Simulation summary

## TlSr2Al2F11 [I4/mmm]
r²SCAN results
principal component of the electric field gradient at the aluminum site: 0.71 ×10²¹ V/m²
ηQ(Al): 0.00
magnitude of e²qQ/h at the Al site: 2.53 MHz
highest zero-field quadrupole resonance frequency of the Al nuclei: 0.758 MHz

## Li2SeO4·H2O [P21, no. 4]
r²SCAN results
principal component of the electric field gradient at the selenium site: -1.77 ×10²¹ V/m²
ηQ(Se): 0.19

## SrMg3(P2O7)2 [P21/c]
r²SCAN results
principal component of the electric field gradient at the strontium site: -4.48 ×10²¹ V/m²
ηQ(Sr): 0.52
magnitude of e²qQ/h at the Sr site: 33.0 MHz
highest zero-field quadrupole resonance frequency of the Sr nuclei: 5.39 MHz

## NiV5(PO4)6 [P1, no. 1]
r²SCAN+U results
principal component of the electric field gradient at the nickel site: 0.93 ×10²¹ V/m²
ηQ(Ni): 0.97
magnitude of e²qQ/h at the Ni site: 3.66 MHz
highest zero-field quadrupole resonance frequency of the Ni nuclei: 2.10 MHz

## HgSnSe [R3m, no. 160]
r²SCAN+rVV10 results
principal component of the electric field gradient at the tin site: -15.2 ×10²¹ V/m²
ηQ(Sn): 0.00
principal component of the electric field gradient at the selenium site: 4.26 ×10²¹ V/m²
ηQ(Se): 0.00

## TlCu2BrCl2 [P21/m, no. 11]
r²SCAN+rVV10 results
principal component of the electric field gradient at the thallium site: 3.03 ×10²¹ V/m²
ηQ(Tl): 0.11
principal component of the electric field gradient at the copper site: -2.68 ×10²¹ V/m²
ηQ(Cu): 0.94
magnitude of e²qQ/h at the Cu site: 14.2 MHz
highest zero-field quadrupole resonance frequency of the Cu nuclei: 8.10 MHz

## Sc3CuS [Cmcm, no. 63]
r²SCAN results
principal component of the electric field gradient at the copper site: -4.61 ×10²¹ V/m²
ηQ(Cu): 0.42
magnitude of e²qQ/h at the Cu site: 24.5 MHz
highest zero-field quadrupole resonance frequency of the Cu nuclei: 12.6 MHz
principal component of the electric field gradient at the sulfur site: -0.48 ×10²¹ V/m²
ηQ(S): 0.01

## Ni2Bi3Te [C2/m, no. 12]
r²SCAN results
principal component of the electric field gradient at the tellurium site: 23.6 ×10²¹ V/m²
ηQ(Te): 0.35

## Ag3O [P21/m, no. 11]
r²SCAN results
principal component of the electric field gradient at the oxygen site: -3.90 ×10²¹ V/m²
ηQ(O): 0.14
magnitude of e²qQ/h at the O site: 2.41 MHz
highest zero-field quadrupole resonance frequency of the O nuclei: 0.721 MHz

## Sc5PdGa2 [I4/mcm, no. 140]
r²SCAN results
principal component of the electric field gradient at the palladium site: -3.34 ×10²¹ V/m²
ηQ(Pd): 0.00
magnitude of e²qQ/h at the Pd site: 53.3 MHz
highest zero-field quadrupole resonance frequency of the Pd nuclei: 16.0 MHz
principal component of the electric field gradient at the gallium site: -3.64 ×10²¹ V/m²
ηQ(Ga): 0.97

## Rb2CoF6 [Fm-3m]
r²SCAN+U results
principal component of the electric field gradient at the rubidium site: 0.33 ×10²¹ V/m²
ηQ(Rb): 0.00
magnitude of e²qQ/h at the Rb site: 1.05 MHz
highest zero-field quadrupole resonance frequency of the Rb nuclei: 0.525 MHz
principal component of the electric field gradient at the cobalt site: 14.7 ×10²¹ V/m²
ηQ(Co): 0.00

## RhIr2Te6 [C2/m]
r²SCAN results
principal component of the electric field gradient at the rhodium site: 2.13 ×10²¹ V/m²
ηQ(Rh): 0.73

## YNi3Ga2 [P6/mmm, no. 191]
r²SCAN results
principal component of the electric field gradient at the yttrium site: 1.11 ×10²¹ V/m²
ηQ(Y): 0.00
principal component of the electric field gradient at the nickel site: -0.66 ×10²¹ V/m²
ηQ(Ni): 0.67
magnitude of e²qQ/h at the Ni site: 2.57 MHz
highest zero-field quadrupole resonance frequency of the Ni nuclei: 1.38 MHz

## BaYCuCoO5 [P4/nmm, no. 129]
r²SCAN+U results
principal component of the electric field gradient at the copper site: -10.1 ×10²¹ V/m²
ηQ(Cu): 0.00
magnitude of e²qQ/h at the Cu site: 53.6 MHz
highest zero-field quadrupole resonance frequency of the Cu nuclei: 26.8 MHz
principal component of the electric field gradient at the cobalt site: 19.6 ×10²¹ V/m²
ηQ(Co): 0.00

## RaCu2O4 [I41/a]
r²SCAN results
principal component of the electric field gradient at the radium site: 20.7 ×10²¹ V/m²
ηQ(Ra): 0.00
principal component of the electric field gradient at the copper site: -10.3 ×10²¹ V/m²
ηQ(Cu): 0.23
magnitude of e²qQ/h at the Cu site: 54.6 MHz
highest zero-field quadrupole resonance frequency of the Cu nuclei: 27.5 MHz

## C9H6BrClS [P21/c]
r²SCAN+rVV10 results
principal component of the electric field gradient at the sulfur site: 17.3 ×10²¹ V/m²
ηQ(S): 0.68
magnitude of e²qQ/h at the S site: 29.0 MHz
highest zero-field quadrupole resonance frequency of the S nuclei: 15.6 MHz
principal component of the electric field gradient at the bromine site: 70.4 ×10²¹ V/m²
ηQ(Br): 0.01

## Y2MnPdC [P4/mmm]
r²SCAN results
principal component of the electric field gradient at the yttrium site: -18.5 ×10²¹ V/m²
ηQ(Y): 0.09
principal component of the electric field gradient at the manganese site: -20.1 ×10²¹ V/m²
ηQ(Mn): 0.00
magnitude of e²qQ/h at the Mn site: 161 MHz
highest zero-field quadrupole resonance frequency of the Mn nuclei: 48.2 MHz

## Sr4Bi2N [I4/mmm]
r²SCAN+rVV10 results
principal component of the electric field gradient at the bismuth site: -1.95 ×10²¹ V/m²
ηQ(Bi): 0.00
magnitude of e²qQ/h at the Bi site: 19.9 MHz
highest zero-field quadrupole resonance frequency of the Bi nuclei: 3.32 MHz
principal component of the electric field gradient at the nitrogen site: 1.06 ×10²¹ V/m²
ηQ(N): 0.00

## ScHfZr2N [P4/mmm, no. 123]
r²SCAN results
principal component of the electric field gradient at the nitrogen site: -1.25 ×10²¹ V/m²
ηQ(N): 0.00
magnitude of e²qQ/h at the N site: 0.618 MHz
highest zero-field quadrupole resonance frequency of the N nuclei: 0.463 MHz

## CaPd4In6 [I-42m, no. 121]
r²SCAN results
principal component of the electric field gradient at the calcium site: 2.40 ×10²¹ V/m²
ηQ(Ca): 0.00
magnitude of e²qQ/h at the Ca site: 2.37 MHz
highest zero-field quadrupole resonance frequency of the Ca nuclei: 0.507 MHz
principal component of the electric field gradient at the palladium site: 4.50 ×10²¹ V/m²
ηQ(Pd): 0.72

## C2H4LiN5O6 [C2/c, no. 15]
r²SCAN+rVV10 results
principal component of the electric field gradient at the lithium site: 0.082 ×10²¹ V/m²
ηQ(Li): 0.64
magnitude of e²qQ/h at the Li site: 0.080 MHz
highest zero-field quadrupole resonance frequency of the Li nuclei: 0.042 MHz
principal component of the electric field gradient at the carbon site: 1.39 ×10²¹ V/m²
ηQ(C): 0.09

## Sc5Mg2Co2 [Cmce, no. 64]
r²SCAN results
principal component of the electric field gradient at the magnesium site: -0.89 ×10²¹ V/m²
ηQ(Mg): 0.12
magnitude of e²qQ/h at the Mg site: 4.30 MHz
highest zero-field quadrupole resonance frequency of the Mg nuclei: 1.28 MHz
principal component of the electric field gradient at the cobalt site: 3.82 ×10²¹ V/m²
ηQ(Co): 0.11

## Ta4Nb3W [Pmna, no. 53]
r²SCAN results
principal component of the electric field gradient at the tungsten site: -2.76 ×10²¹ V/m²
ηQ(W): 0.91

## YPd2In [P63/mmc, no. 194]
r²SCAN results
principal component of the electric field gradient at the indium site: 17.5 ×10²¹ V/m²
ηQ(In): 0.00
magnitude of e²qQ/h at the In site: 326 MHz
highest zero-field quadrupole resonance frequency of the In nuclei: 54.4 MHz